CaZrGeO5 (space group C2/c, no. 15), biaxially strained by +1.6% in the (001) plane by rigid-ion Morse (force field) → E_strain 4.672 meV per atom, average in-plane stress (tensile positive) 3.355 GPa
Ba5In2Sn (space group Fmmm, no. 69), neutral antisite Sn on the In sublattice (site 1 of 2), pure-element reservoirs, 32-atom supercell by PET-MAD-S 1.6 (machine-learned potential) → E_f -0.8 eV